Calculated properties

MoWS2Te2 [P3m1] / r2SCAN+rVV10 / conventional cell volume 128.3 Å³ / number of formula units Z 1 / volume per atom 21.38 Å³
Co4Mn2SiGe [P4/mmm] / SevenNet-0 (machine-learned potential) / conventional cell volume 91.55 Å³ / number of atoms in the cell 8
CsRbKSb [F-43m] / PBEsol / conventional cell volume (16 atoms) 654.5 Å³
InLiSe2 [P-4m2] / MACE-MPA-0+D3(BJ) (machine-learned potential) / conventional cell volume (4 atoms) 101.7 Å³
GaBa2 [I4/mcm] / LDA / conventional cell volume (12 atoms) 471.0 Å³ / volume per atom 39.25 Å³
AgTaF8 [P-1] / r2SCAN+rVV10 / conventional cell volume (Z = 2) 337.6 Å³
VLiTe2 [C2/m] / r2SCAN / conventional cell volume (8 atoms) 187.8 Å³
CoGe2 [Fm-3m] / r2SCAN / conventional cell volume (Z = 4) 175.7 Å³
K5H4Br [R-3m] / r2SCAN+rVV10 / conventional cell volume (hexagonal axes) 746.4 Å³ / number of formula units Z 3
PbAs2O2Te2 [R-3m] / r2SCAN+rVV10 / conventional cell volume (hexagonal axes) 443.2 Å³ / number of atoms in the cell 21
BiIn2P [I-42d] / HSE06+D3 / conventional cell volume (16 atoms) 478.2 Å³ / volume per atom 29.89 Å³
Bi2Ta3S6 [P63/mcm] / r2SCAN+rVV10 / conventional cell volume 491.9 Å³ / number of formula units Z 2 / volume per atom 22.36 Å³
CsFrAt2 [P4/mmm] / PBEsol / conventional cell volume 200.4 Å³ / number of formula units Z 1
ThAc2O4Te [P4/mmm] / r2SCAN / conventional cell volume 164.7 Å³ / number of atoms in the cell 8 / volume per atom 20.59 Å³
Ca2AlTaN4 [I-4] / HSE06 / conventional cell volume 230.6 Å³ / number of formula units Z 2 / volume per atom 14.41 Å³
Ga2ZnRu3 [P4/mmm] / HSE06 / conventional cell volume (Z = 1) 80.66 Å³ / volume per atom 13.44 Å³
CsYTe4 [P4/nbm] / r2SCAN+rVV10 / conventional cell volume 443.5 Å³ / number of formula units Z 2
Cd2CuHgTe4 [Pmm2] / r2SCAN / conventional cell volume 258.2 Å³ / number of formula units Z 1
Sn3GeO8 [I-42m] / rigid-ion Morse (force field) / conventional cell volume (24 atoms) 269.6 Å³
NiRu2Mo [P4/mmm] / r2SCAN / conventional cell volume 53.07 Å³ / number of formula units Z 1
Mn2NiLi3F12 [I4_1md] / r2SCAN+U / conventional cell volume 767.5 Å³ / number of atoms in the cell 72
AlNi4Ca4 [C2/m] / HSE06 / conventional cell volume 371.7 Å³ / number of atoms in the cell 18
CrMgF6 [R-3] / r2SCAN+U / conventional cell volume (hexagonal axes, 24 atoms) 288.0 Å³ / volume per atom 12.00 Å³
SnCuO2 [P4mm] / PBE+D3 / conventional cell volume (Z = 1) 63.95 Å³